First-principles data

We ran PBEsol on V26HfC27 in #225 and found that its unit cell volume (216 atoms) is 1912 Å³.
When Ga3RhCa in #107 is calculated with LDA, the unit cell volume (10 atoms) is 183.0 Å³.
When CsSb2I7 in #42 is calculated with r2SCAN+rVV10, the unit cell volume (40 atoms) is 1763 Å³.
We ran SCAN+rVV10 on TaLaN2Se in #99 and found that its unit cell volume is 93.79 Å³ and its number of atoms in the cell is 5.
When Ti2V3Mo4 in P-3m1 is calculated with r2SCAN, the unit cell volume (Z = 1) is 133.8 Å³.
When double perovskite InAgCs2F6 in #225 is calculated with r2SCAN, the unit cell volume (40 atoms) is 742.9 Å³.
When La3AlO6 in Pnma is calculated with HSE06, the unit cell volume is 677.6 Å³, the number of formula units Z is 4 and the volume per atom is 16.94 Å³.
When Zr3O in #182 is calculated with PBEsol, the unit cell volume is 139.4 Å³ and the number of formula units Z is 2.
When zinc-blende GaP in #216 is calculated with PBEsol+D3(BJ), the unit cell volume (Z = 4) is 161.0 Å³.
We ran PBE on GaAlNSb in R3m and found that its unit cell volume (hexagonal axes) is 225.1 Å³ and its number of atoms in the cell is 12.
When CrCaF6 in #148 is calculated with r2SCAN+U, the unit cell volume (hexagonal axes, 24 atoms) is 342.7 Å³ and the volume per atom is 14.28 Å³.
We ran MACE-MPA-0 (machine-learned potential) on Zn3Cu2O5 in #160 and found that its unit cell volume (hexagonal axes) is 364.5 Å³ and its number of atoms in the cell is 30.
When AuK5Cl4 in #12 is calculated with rev-vdW-DF2, the unit cell volume (Z = 2) is 638.0 Å³.
We ran r2SCAN on Ga2AcH in #156 and found that its unit cell volume (4 atoms) is 78.32 Å³ and its volume per atom is 19.58 Å³.
We ran PBEsol on Na6FeS4 in P63mc and found that its unit cell volume (Z = 2) is 463.9 Å³ and its volume per atom is 21.09 Å³.
When CdTl2F4 in #139 is calculated with HSE06, the unit cell volume is 275.8 Å³, the number of atoms in the cell is 14 and the volume per atom is 19.70 Å³.
When Ti4C2SbP in #187 is calculated with SCAN, the unit cell volume is 109.2 Å³ and the number of atoms in the cell is 8.
When In2Zn5Ba3O11 in #216 is calculated with r2SCAN, the unit cell volume is 2382 Å³ and the number of atoms in the cell is 168.
We ran PBEsol+D3(BJ) on wurtzite InP and found that its unit cell volume (4 atoms) is 100.6 Å³ and its volume per atom is 25.15 Å³.
When NaCa2Se in P4/nmm is calculated with r2SCAN, the unit cell volume is 268.2 Å³ and the number of atoms in the cell is 8.
We ran r2SCAN on pyrochlore Sc2Si2O7 and found that its unit cell volume is 804.5 Å³, its number of atoms in the cell is 88 and its volume per atom is 9.142 Å³.
We ran EAM (force field) on Ta3Al in Cmcm (remark: doubtful: it relaxed to a cell whose proportions differ from the given one's by over 8%) and found that its unit cell volume is 292.3 Å³ and its number of formula units Z is 4.
We ran r2SCAN on Nb3NiS6 in #182 and found that its unit cell volume is 349.0 Å³ and its number of atoms in the cell is 20.
We ran r2SCAN on ReV2H in #119 and found that its unit cell volume is 86.64 Å³ and its number of atoms in the cell is 8.